When Co2PdGeSi2 (space group P4/mmm) is calculated with DFT-PBEsol, the cell volume is 73.04 Å³ and the number of formula units Z is 1. When SrCaSb4 (space group P-1) is calculated with HISS (remark: doubtful: it relaxed to a cell whose proportions differ from the given one's by over 8%), the cell volume (12 atoms) is 371.9 Å³.